DFT results

BaAuInGa2 (Imm2) by r2SCAN -> interband part of Im ε(ω) at a photon energy of 3 eV 14, interband part of Im ε(ω) at a photon energy of 5 eV 5.6
Sc4CPS2 (P2/m) by r2SCAN -> interband part of Im ε(ω) at a photon energy of 3 eV 8.5, interband part of Im ε(ω) at a photon energy of 5 eV 8.5
Y6As2P3S (C2/m) by r2SCAN -> interband part of Im ε(ω) at a photon energy of 3 eV 8.6, interband part of Im ε(ω) at a photon energy of 5 eV 8.5
tantalum ruthenium boride (Ta2Ru6B) (Fm-3m) by r2SCAN -> interband part of Im ε(ω) at a photon energy of 0.5 eV 95, interband part of Im ε(ω) at a photon energy of 0.75 eV 41, interband part of Im ε(ω) at a photon energy of 1 eV 25, interband part of Im ε(ω) at a photon energy of 1.25 eV 23, interband part of Im ε(ω) at a photon energy of 1.5 eV 22, interband part of Im ε(ω) at a photon energy of 2 eV 24
Sr-Cu-Ga-Al compound SrCuGa2Al (I-4m2) by r2SCAN -> interband part of Im ε(ω) at a photon energy of 0.5 eV 42, interband part of Im ε(ω) at a photon energy of 0.75 eV 28, interband part of Im ε(ω) at a photon energy of 1 eV 16, interband part of Im ε(ω) at a photon energy of 1.25 eV 11, interband part of Im ε(ω) at a photon energy of 1.5 eV 9.8, interband part of Im ε(ω) at a photon energy of 2 eV 16
calcium tungsten boride (CaWB4) (Pbam) by r2SCAN -> interband part of Im ε(ω) at a photon energy of 0.5 eV 34, interband part of Im ε(ω) at a photon energy of 0.75 eV 17, interband part of Im ε(ω) at a photon energy of 1 eV 15, interband part of Im ε(ω) at a photon energy of 1.25 eV 18, interband part of Im ε(ω) at a photon energy of 1.5 eV 12, interband part of Im ε(ω) at a photon energy of 2 eV 17
Cr-Rh compound CrRh4 (I4/m) by r2SCAN -> interband part of Im ε(ω) at a photon energy of 0.5 eV 105, interband part of Im ε(ω) at a photon energy of 0.75 eV 67, interband part of Im ε(ω) at a photon energy of 1 eV 63, interband part of Im ε(ω) at a photon energy of 1.25 eV 57, interband part of Im ε(ω) at a photon energy of 1.5 eV 63, interband part of Im ε(ω) at a photon energy of 2 eV 38
Y-Pd-Au compound Y6Pd2Au (Immm) by r2SCAN -> interband part of Im ε(ω) at a photon energy of 3 eV 7.2, interband part of Im ε(ω) at a photon energy of 5 eV 6.5
strontium bismuth arsenide (SrBi2As2) (R-3m) by r²SCAN+rVV10 -> interband part of Im ε(ω) at a photon energy of 3 eV 16, interband part of Im ε(ω) at a photon energy of 5 eV 7.1
scandium nickel silicide (Sc3Ni2Si3) (Cmcm) by r2SCAN -> interband part of Im ε(ω) at a photon energy of 0.5 eV 61, interband part of Im ε(ω) at a photon energy of 0.75 eV 38, interband part of Im ε(ω) at a photon energy of 1 eV 28, interband part of Im ε(ω) at a photon energy of 1.25 eV 22, interband part of Im ε(ω) at a photon energy of 1.5 eV 22, interband part of Im ε(ω) at a photon energy of 2 eV 17
gadolinium osmium aluminum boride (GdOs2Al2B) (P4/mmm) by r2SCAN -> interband part of Im ε(ω) at a photon energy of 0.5 eV 44, interband part of Im ε(ω) at a photon energy of 0.75 eV 32, interband part of Im ε(ω) at a photon energy of 1 eV 24, interband part of Im ε(ω) at a photon energy of 1.25 eV 19, interband part of Im ε(ω) at a photon energy of 1.5 eV 15, interband part of Im ε(ω) at a photon energy of 2 eV 14
Mg-Pd-Au compound MgPdAu (Cm) by r2SCAN -> interband part of Im ε(ω) at a photon energy of 0.5 eV 42, interband part of Im ε(ω) at a photon energy of 0.75 eV 40, interband part of Im ε(ω) at a photon energy of 1 eV 30, interband part of Im ε(ω) at a photon energy of 1.25 eV 21, interband part of Im ε(ω) at a photon energy of 1.5 eV 16, interband part of Im ε(ω) at a photon energy of 2 eV 13
La-Mg-Co compound La6MgCo2 (C2/m) by r2SCAN -> interband part of Im ε(ω) at a photon energy of 0.5 eV 92, interband part of Im ε(ω) at a photon energy of 0.75 eV 58, interband part of Im ε(ω) at a photon energy of 1 eV 44, interband part of Im ε(ω) at a photon energy of 1.25 eV 33, interband part of Im ε(ω) at a photon energy of 1.5 eV 26, interband part of Im ε(ω) at a photon energy of 2 eV 24
KCu6P2 (P4/mmm) by r2SCAN -> interband part of Im ε(ω) at a photon energy of 0.5 eV 8.4, interband part of Im ε(ω) at a photon energy of 0.75 eV 6.9, interband part of Im ε(ω) at a photon energy of 1 eV 5.2, interband part of Im ε(ω) at a photon energy of 1.25 eV 6.4, interband part of Im ε(ω) at a photon energy of 1.5 eV 8.0, interband part of Im ε(ω) at a photon energy of 2 eV 9.8
Ta-Ru compound Ta4Ru (I4/m) by r2SCAN -> interband part of Im ε(ω) at a photon energy of 3 eV 19, interband part of Im ε(ω) at a photon energy of 5 eV 13
VCo3In2 (P4/mmm) by r2SCAN -> interband part of Im ε(ω) at a photon energy of 0.5 eV 27, interband part of Im ε(ω) at a photon energy of 0.75 eV 41, interband part of Im ε(ω) at a photon energy of 1 eV 38, interband part of Im ε(ω) at a photon energy of 1.25 eV 36, interband part of Im ε(ω) at a photon energy of 1.5 eV 28, interband part of Im ε(ω) at a photon energy of 2 eV 23
palladium gallium telluride (Pd5GaTe) (P4/mmm) by r2SCAN -> interband part of Im ε(ω) at a photon energy of 0.5 eV 64, interband part of Im ε(ω) at a photon energy of 0.75 eV 44, interband part of Im ε(ω) at a photon energy of 1 eV 40, interband part of Im ε(ω) at a photon energy of 1.25 eV 38, interband part of Im ε(ω) at a photon energy of 1.5 eV 42, interband part of Im ε(ω) at a photon energy of 2 eV 24
rhodium palladium antimonide (Rh2PdSb) (P4/mmm) by r2SCAN -> interband part of Im ε(ω) at a photon energy of 0.5 eV 24, interband part of Im ε(ω) at a photon energy of 0.75 eV 32, interband part of Im ε(ω) at a photon energy of 1 eV 37, interband part of Im ε(ω) at a photon energy of 1.25 eV 59, interband part of Im ε(ω) at a photon energy of 1.5 eV 58, interband part of Im ε(ω) at a photon energy of 2 eV 37
titanium iridium germanide (Ti2Ir5Ge) (Pbam) by r2SCAN -> interband part of Im ε(ω) at a photon energy of 3 eV 38, interband part of Im ε(ω) at a photon energy of 5 eV 12
MgAu3Al2 (P4/mmm) by r2SCAN -> interband part of Im ε(ω) at a photon energy of 0.5 eV 43, interband part of Im ε(ω) at a photon energy of 0.75 eV 55, interband part of Im ε(ω) at a photon energy of 1 eV 56, interband part of Im ε(ω) at a photon energy of 1.25 eV 41, interband part of Im ε(ω) at a photon energy of 1.5 eV 30, interband part of Im ε(ω) at a photon energy of 2 eV 19
Dy-Zn-Ga compound DyZnGa (P6_3/mmc) by r2SCAN -> interband part of Im ε(ω) at a photon energy of 3 eV 11, interband part of Im ε(ω) at a photon energy of 5 eV 10
zirconium indium boride (Zr2InB2) (Cmmm) by r2SCAN -> interband part of Im ε(ω) at a photon energy of 0.5 eV 17, interband part of Im ε(ω) at a photon energy of 0.75 eV 19, interband part of Im ε(ω) at a photon energy of 1 eV 20, interband part of Im ε(ω) at a photon energy of 1.25 eV 20, interband part of Im ε(ω) at a photon energy of 1.5 eV 20, interband part of Im ε(ω) at a photon energy of 2 eV 24
La-Rh-Bi compound La2Rh4Bi3 (Cmce) by r2SCAN -> interband part of Im ε(ω) at a photon energy of 3 eV 14, interband part of Im ε(ω) at a photon energy of 5 eV 10
barium manganese silver phosphide (BaMnAgP) (P4/nmm) by r2SCAN -> interband part of Im ε(ω) at a photon energy of 0.5 eV 64, interband part of Im ε(ω) at a photon energy of 0.75 eV 31, interband part of Im ε(ω) at a photon energy of 1 eV 24, interband part of Im ε(ω) at a photon energy of 1.25 eV 12, interband part of Im ε(ω) at a photon energy of 1.5 eV 10, interband part of Im ε(ω) at a photon energy of 2 eV 7.4